rhombohedral Ni(SO4)2 (R3, no. 146) by r2SCAN+U => bulk modulus divided by modulus of rigidity 1.54, longitudinal sound velocity 3.84 km s⁻¹, shear wave velocity 2.26 km s⁻¹, average sound velocity 2.51 km s⁻¹, Debye temperature (ΘD) 311 K, theoretical minimum κL 0.81 W/m-K
monoclinic Sr4Se3S (P2/c, no. 13) by r2SCAN+rVV10 => bulk modulus divided by modulus of rigidity 1.51, longitudinal sound velocity 4.58 km s⁻¹, shear wave velocity 2.72 km s⁻¹, average sound velocity 3.01 km s⁻¹, Debye temperature (ΘD) 290 K, theoretical minimum κL 0.58 W/m-K
orthorhombic BaPtCuAl5 (Imm2, no. 44) by r2SCAN (remark: metallic, and in good metals electrons carry most of the heat) => bulk modulus divided by modulus of rigidity 1.39, longitudinal sound velocity 5.19 km s⁻¹, shear wave velocity 3.14 km s⁻¹, average sound velocity 3.47 km s⁻¹, Debye temperature (ΘD) 385 K, theoretical minimum κL 0.89 W/m-K
Ag2PdCr2S6 (C2/m) by r2SCAN => bulk modulus divided by modulus of rigidity 2.88, longitudinal sound velocity 3.77 km s⁻¹, shear wave velocity 1.84 km s⁻¹, average sound velocity 2.06 km s⁻¹, Debye temperature (ΘD) 225 K, theoretical minimum κL 0.55 W/m-K
orthorhombic ScZr2NiCu2Ga3 (Amm2, no. 38) by r2SCAN (remark: metallic, and in good metals electrons carry most of the heat) => bulk modulus divided by modulus of rigidity 2.77, longitudinal sound velocity 5.19 km s⁻¹, shear wave velocity 2.56 km s⁻¹, average sound velocity 2.88 km s⁻¹, Debye temperature (ΘD) 340 K, theoretical minimum κL 0.91 W/m-K
TiNi2Ga5 (I4/mmm) by r2SCAN (remark: metallic, and in good metals electrons carry most of the heat) => bulk modulus divided by modulus of rigidity 1.85, longitudinal sound velocity 5.39 km s⁻¹, shear wave velocity 3.02 km s⁻¹, average sound velocity 3.37 km s⁻¹, Debye temperature (ΘD) 419 K, theoretical minimum κL 1.1 W/m-K
orthorhombic NaCuZrTe3 (Pnma, no. 62) by r2SCAN+rVV10 => bulk modulus divided by modulus of rigidity 2.18, longitudinal sound velocity 3.03 km s⁻¹, shear wave velocity 1.62 km s⁻¹, average sound velocity 1.80 km s⁻¹, Debye temperature (ΘD) 179 K, theoretical minimum κL 0.39 W/m-K
rhombohedral Rb2K2BeP2 (R-3m, no. 166) by r2SCAN+rVV10 => bulk modulus divided by modulus of rigidity 2.65, longitudinal sound velocity 3.55 km s⁻¹, shear wave velocity 1.78 km s⁻¹, average sound velocity 2.00 km s⁻¹, Debye temperature (ΘD) 184 K, theoretical minimum κL 0.38 W/m-K
orthorhombic Sr2ZrTe4 (Pbam, no. 55) by r2SCAN+rVV10 => bulk modulus divided by modulus of rigidity 2.04, longitudinal sound velocity 3.45 km s⁻¹, shear wave velocity 1.88 km s⁻¹, average sound velocity 2.09 km s⁻¹, Debye temperature (ΘD) 191 K, theoretical minimum κL 0.38 W/m-K
orthorhombic CaLaMg6 (Amm2, no. 38) by r2SCAN (remark: metallic, and in good metals electrons carry most of the heat) => bulk modulus divided by modulus of rigidity 2.16, longitudinal sound velocity 4.68 km s⁻¹, shear wave velocity 2.50 km s⁻¹, average sound velocity 2.80 km s⁻¹, Debye temperature (ΘD) 276 K, theoretical minimum κL 0.59 W/m-K
rhombohedral Ba2PdZnAl6 (R-3m, no. 166) by r2SCAN (remark: metallic, and in good metals electrons carry most of the heat) => bulk modulus divided by modulus of rigidity 1.73, longitudinal sound velocity 4.92 km s⁻¹, shear wave velocity 2.81 km s⁻¹, average sound velocity 3.12 km s⁻¹, Debye temperature (ΘD) 325 K, theoretical minimum κL 0.71 W/m-K
orthorhombic La3Rh2Al9 (Immm, no. 71) by r2SCAN (remark: metallic, and in good metals electrons carry most of the heat) => bulk modulus divided by modulus of rigidity 1.49, longitudinal sound velocity 5.68 km s⁻¹, shear wave velocity 3.38 km s⁻¹, average sound velocity 3.74 km s⁻¹, Debye temperature (ΘD) 410 K, theoretical minimum κL 0.94 W/m-K